Simulation summary

We ran r²SCAN on ScZr2Cu2 [P4/mbm] and found that its ω_p is 2.31 eV, its root mean square (RMS) electron velocity on the Fermi surface is 1.93 ×10⁵ m/s, its ρ_0 × λ is 19.6 ×10⁻¹⁶ Ω m², its plasma frequency along the direction where it is lowest is 2.11 eV, its max. plasma freq. is 2.66 eV and its ρλ along the most favorable axis is 14.5 ×10⁻¹⁶ Ω m².
When orthorhombic Cu2PdSn [Pmmn] is calculated with r²SCAN, the ω_p is 6.95 eV, the root mean square (RMS) electron velocity on the Fermi surface is 8.86 ×10⁵ m/s, the ρ_0 × λ is 9.52 ×10⁻¹⁶ Ω m², the plasma frequency along the direction where it is lowest is 6.23 eV, the max. plasma freq. is 7.96 eV and the ρλ along the most favorable axis is 7.64 ×10⁻¹⁶ Ω m².
When orthorhombic Zr2Co [Immm] is calculated with r²SCAN, the ω_p is 3.75 eV, the root mean square (RMS) electron velocity on the Fermi surface is 3.13 ×10⁵ m/s, the ρ_0 × λ is 12.1 ×10⁻¹⁶ Ω m², the plasma frequency along the direction where it is lowest is 2.31 eV, the max. plasma freq. is 4.92 eV and the ρλ along the most favorable axis is 6.99 ×10⁻¹⁶ Ω m².
When MnPt15Zn4 [P4/mmm] is calculated with r²SCAN, the ω_p is 5.15 eV, the root mean square (RMS) electron velocity on the Fermi surface is 4.30 ×10⁵ m/s, the ρ_0 × λ is 8.97 ×10⁻¹⁶ Ω m², the plasma frequency along the direction where it is lowest is 4.40 eV, the max. plasma freq. is 5.49 eV and the ρλ along the most favorable axis is 7.88 ×10⁻¹⁶ Ω m².
We ran r²SCAN on monoclinic La2Pd2Ge [C2/c] and found that its ω_p is 1.50 eV, its root mean square (RMS) electron velocity on the Fermi surface is 2.98 ×10⁵ m/s, its ρ_0 × λ is 71.7 ×10⁻¹⁶ Ω m², its plasma frequency along the direction where it is lowest is 1.02 eV, its max. plasma freq. is 1.91 eV and its ρλ along the most favorable axis is 46.8 ×10⁻¹⁶ Ω m².
We ran r²SCAN on tetragonal MoIrGa [I4mm] and found that its ω_p is 4.17 eV, its root mean square (RMS) electron velocity on the Fermi surface is 3.73 ×10⁵ m/s, its ρ_0 × λ is 12.7 ×10⁻¹⁶ Ω m², its plasma frequency along the direction where it is lowest is 3.18 eV, its max. plasma freq. is 4.59 eV and its ρλ along the most favorable axis is 10.3 ×10⁻¹⁶ Ω m².
When tetragonal Pt9Zn2Sn [P4/mmm] is calculated with r²SCAN, the ω_p is 4.44 eV, the root mean square (RMS) electron velocity on the Fermi surface is 4.03 ×10⁵ m/s, the ρ_0 × λ is 10.9 ×10⁻¹⁶ Ω m², the plasma frequency along the direction where it is lowest is 3.60 eV, the max. plasma freq. is 4.80 eV and the ρλ along the most favorable axis is 9.32 ×10⁻¹⁶ Ω m².
We ran r²SCAN on tetragonal Ti3Tc2Ag [P4/mmm] and found that its ω_p is 4.06 eV, its root mean square (RMS) electron velocity on the Fermi surface is 3.72 ×10⁵ m/s, its ρ_0 × λ is 11.9 ×10⁻¹⁶ Ω m², its plasma frequency along the direction where it is lowest is 3.90 eV, its max. plasma freq. is 4.37 eV and its ρλ along the most favorable axis is 10.6 ×10⁻¹⁶ Ω m².
When orthorhombic MgAg4Ga2 [Fddd] is calculated with r²SCAN, the ω_p is 5.18 eV, the root mean square (RMS) electron velocity on the Fermi surface is 9.14 ×10⁵ m/s, the ρ_0 × λ is 17.9 ×10⁻¹⁶ Ω m², the plasma frequency along the direction where it is lowest is 4.79 eV, the max. plasma freq. is 5.69 eV and the ρλ along the most favorable axis is 14.6 ×10⁻¹⁶ Ω m².
When orthorhombic Ba4MgAu3 [Pmm2] is calculated with r²SCAN, the ω_p is 2.95 eV, the root mean square (RMS) electron velocity on the Fermi surface is 4.13 ×10⁵ m/s, the ρ_0 × λ is 25.1 ×10⁻¹⁶ Ω m², the plasma frequency along the direction where it is lowest is 2.09 eV, the max. plasma freq. is 3.59 eV and the ρλ along the most favorable axis is 17.1 ×10⁻¹⁶ Ω m².
We ran r²SCAN on Co5Si [C2/m] and found that its ω_p is 5.40 eV, its root mean square (RMS) electron velocity on the Fermi surface is 4.34 ×10⁵ m/s, its ρ_0 × λ is 9.61 ×10⁻¹⁶ Ω m², its plasma frequency along the direction where it is lowest is 4.78 eV, its max. plasma freq. is 5.92 eV and its ρλ along the most favorable axis is 6.74 ×10⁻¹⁶ Ω m².
We ran r²SCAN on orthorhombic FePt [Pmma] and found that its ω_p is 6.12 eV, its root mean square (RMS) electron velocity on the Fermi surface is 6.22 ×10⁵ m/s, its ρ_0 × λ is 10.1 ×10⁻¹⁶ Ω m², its plasma frequency along the direction where it is lowest is 5.80 eV, its max. plasma freq. is 6.43 eV and its ρλ along the most favorable axis is 7.34 ×10⁻¹⁶ Ω m².
When La8P3Se4S [R-3m] is calculated with r2SCAN+rVV10, the ω_p is 3.59 eV, the root mean square (RMS) electron velocity on the Fermi surface is 5.84 ×10⁵ m/s, the ρ_0 × λ is 23.5 ×10⁻¹⁶ Ω m², the plasma frequency along the direction where it is lowest is 3.27 eV, the max. plasma freq. is 3.75 eV and the ρλ along the most favorable axis is 22.0 ×10⁻¹⁶ Ω m².
We ran r²SCAN on orthorhombic Fe4Rh3Ir [Pmmm] and found that its ω_p is 5.22 eV, its root mean square (RMS) electron velocity on the Fermi surface is 4.14 ×10⁵ m/s, its ρ_0 × λ is 10.5 ×10⁻¹⁶ Ω m², its plasma frequency along the direction where it is lowest is 4.94 eV, its max. plasma freq. is 5.54 eV and its ρλ along the most favorable axis is 9.07 ×10⁻¹⁶ Ω m².
When tetragonal YPd2Ge2 [I4/mmm] is calculated with r²SCAN, the ω_p is 5.46 eV, the root mean square (RMS) electron velocity on the Fermi surface is 6.76 ×10⁵ m/s, the ρ_0 × λ is 11.6 ×10⁻¹⁶ Ω m², the plasma frequency along the direction where it is lowest is 4.63 eV, the max. plasma freq. is 6.82 eV and the ρλ along the most favorable axis is 7.85 ×10⁻¹⁶ Ω m².
We ran r2SCAN+rVV10 on rhombohedral SrSn4Se8 [R-3m] and found that its ω_p is 2.40 eV, its root mean square (RMS) electron velocity on the Fermi surface is 4.11 ×10⁵ m/s, its ρ_0 × λ is 36.0 ×10⁻¹⁶ Ω m², its plasma frequency along the direction where it is lowest is 1.25 eV, its max. plasma freq. is 2.81 eV and its ρλ along the most favorable axis is 26.8 ×10⁻¹⁶ Ω m².